Simulation summary

When the 2D heterostructure YOI/HfS₃ is calculated with r2SCAN+rVV10, the binding energy is 13.4 meV/Å², the spacing is 3.62 Å and the interface dipole is -0.0200 eV. We ran HSE06 + SOC on InAs/InAs₁₋ₓPₓ (x = 0.25), (110) orientation, at the in-plane lattice constant of InAs and found that its electron barrier from the first layer into the second is 0.071 eV, its hole barrier from the first layer into the second is 0.071 eV, its computed first layer's gap is 0.300 eV and its computed second layer's gap is 0.442 eV. When orthorhombic V₂NbAs₃ (Pmc2₁, #26) is calculated with r²SCAN, the resistivity times mean free path along worst axis is 145 ×10⁻¹⁶ Ω m². When tetragonal Pt₄Co (I4/mmm, #139) is calculated with r²SCAN, the volume is 14.5 Å³ per atom. We ran r²SCAN on ZnFe2S4 (I-42m) and found that its density is 3.55 g/cm³ and its cohesive energy is 3.85 eV/atom. When Sn_Li in ilmenite NbLiO₃ (1 out of 8) is calculated with AM05 (remark: doubtful: it includes the strain energy of another functional's geometry), the substitution energy is 3.73 eV. When monoclinic PuRbP₂S₇ (P2₁/c, #14) is calculated with r²SCAN, the distance to the next valence band of its spin is 0.00 eV and the distance to the valence top of the other spin is 1.04 eV. When monoclinic BiCa₅PO₂ (Cm, #8) is calculated with r²SCAN, the mean distance from the Ca site to its first shell of neighbours is 2.429 Å. We ran r²SCAN on hexagonal RuHfGe (P6̄2m, #189) and found that its permittivity at 633 nm (ε1) is 12 and its permittivity at 633 nm (ε2) is 21. When the (111) face of tetragonal PdBi₂O₄ (P4/ncc, #130) (terminated by half a plane of Bi, with O, O, BiPdO, O, half a plane of Bi and O beneath, from the bulk band edges) is calculated with r²SCAN, the surface ionization energy is 3.63 eV. We ran r2SCAN+rVV10 with HSE06 band edges on Ba vacancy in BaLaAuTeSe2 (Cmcm) (in the growth that favours it most) and found that its formation energy with Fermi level at valence band top (charge +2) is 2.76 eV, its formation energy with Fermi level at valence band top (charge 0) is 2.09 eV, its formation energy with Fermi level at valence band top (charge -1) is 2.11 eV and its formation energy with Fermi level at valence band top (charge -2) is 2.22 eV. We ran r2SCAN+rVV10 on cubic GeAs₄Se₈ (F4̄3m, #216) and found that its energy above hull is 47 meV/atom, its cohesive energy is 3.04 eV/atom and its density is 5.05 g/cm³. When rhombohedral Ga₅Rh₉Sr₄ (R3̄m, #166) is calculated with r²SCAN, the states at the Fermi level is 0.50 per eV per atom. When monoclinic LiFe₄P₄O₁₆ (C2, #5) is calculated with r2SCAN+U, the energy above hull is 16 meV/atom and the density is 3.81 g/cm³. When HoCdMnScO6 (R3) is calculated with r2SCAN+U (remark: 4f moments left out; the magnetic order is undecided), the magnetic moment is 0.30 μB per atom. We ran r2SCAN+rVV10 on triclinic C₇H₇NO₅S (P1̄, #2) and found that its field gradient Vzz (N) is -2.46 ×10²¹ V/m², its field gradient's asymmetry (N) is 0.04, its quadrupole coupling size (N) is 1.21 MHz, its highest NQR line (N) is 0.922 MHz, its field gradient Vzz (S) is 8.92 ×10²¹ V/m² and its field gradient's asymmetry (S) is 0.22. When La7Co2Bi3 (Cmmm) is calculated with r2SCAN+rVV10, the field gradient Vzz (Co) is -7.68 ×10²¹ V/m², the field gradient's asymmetry (Co) is 0.58, the quadrupole coupling size (Co) is 78.0 MHz and the highest NQR line (Co) is 16.1 MHz. We ran HSE06 + SOC on CB electrons in tetragonal BeLiP (P4/nmm, #129) and found that its Seebeck coefficient at 600 K (doping 1e+18 per cm³) is -473 μV/K, its Seebeck coefficient at 600 K (doping 1e+19 per cm³) is -279 μV/K, its Seebeck coefficient at 600 K (doping 1e+20 per cm³) is -116 μV/K and its Seebeck coefficient at 600 K (doping 1e+21 per cm³) is -103 μV/K. When a nearest-neighbor C_O–Cl_O pair in baddeleyite (ZrO₂) is calculated with PBE0 (remark: a level of C_O–Cl_O may be missing), the transition level above valence band (+4/+3) is 3.00 eV, the transition level above valence band (+3/-1) is 3.23 eV and the transition level above valence band (-1/-2) is 5.56 eV. We ran r²SCAN on N on As's site next to O on As's site in zinc-blende GaAs (F-43m) (remark: the host may rearrange around N_As–O_As(-1)) and found that its metastable transition level above valence band (0/-1) is 0.65 eV. When tetragonal Pt₄Ni₅Co₁₀Ge (P4/mmm, #123) (double counting: fixed, bands: r2scan, kelvin: 600) is calculated with r2SCAN+DMFT at 600 K with a fixed double counting, the magnetic ions' share of the states at the poorer edge of the gap by DMFT, taken as 0 if there is no gap or a wide band sets it is 0.00 %. When tetragonal Pd₂Rh₅Mn (I4/mmm, #139) is calculated with r²SCAN, the magnetic moment is 0.00 μB per atom. When Sc3Ni2Cu (P-3m1) is calculated with r2SCAN+rVV10, the formation energy is -0.41 eV per atom. When orthorhombic Nb₂Ta₂TiB₆ (Cmmm, #65) is calculated with r²SCAN (remark: metallic, and in good metals electrons carry most of the heat), the bulk over shear modulus is 1.23, the longitudinal sound speed is 7.88 km/s, the transverse sound speed is 4.92 km/s, the mean sound speed is 5.42 km/s, the Debye temperature is 735 K and the minimum lattice thermal conductivity is 2.0 W/(m K).